We ran MACE-MPA-0 (machine-learned potential) on Al4NbY (space group F-43m) and found that its lowest ω_opt(Γ) (< 0 if imaginary) is 114.6 cm-1.